Task: estimate the DFT (LDA) result for rhombohedral Cd3PbSeTe3 [R3m].
Answer: unit cell volume (hexagonal axes, 24 atoms) 819.7 Å³

Task: estimate the SevenNet-l3i5 (machine-learned potential) result for B1 YN.
Answer: unit cell volume 119.2 Å³ and number of atoms in the cell 8